Simulation summary

PET-OMat-S (machine-learned potential) gives VTa2C3 (P-3m1) a unit cell volume (Z = 1) of 63.19 Å³.

GGA-PBEsol predicts that tetragonal YFe₂Si₂ (No. 139) has a unit cell volume of 144.8 Å³ and a number of formula units Z of 2.

GGA-PBEsol gives indite (iron indium sulfide) a unit cell volume of 1158 Å³ and a number of formula units Z of 8.

MS0 predicts that tetragonal ZrAg₄ (No. 87) has a unit cell volume of 176.8 Å³ and a number of formula units Z of 2.

EAM (force field) predicts that AuPd2 (P-3m1) has a unit cell volume of 46.45 Å³ and a number of atoms in the cell of 3.

PET-OMat-S (machine-learned potential) predicts that NaMnAs (P4/nmm) (remark: not the ground state) has a unit cell volume (Z = 2) of 111.7 Å³ and a volume per atom of 18.62 Å³.

r2SCAN+D3(BJ) predicts that gallium antimonide (GaSb) has a unit cell volume (8 atoms) of 226.9 Å³.

r2SCAN meta-GGA gives TaRe2B (I-4) a unit cell volume of 422.4 Å³ and a number of formula units Z of 8.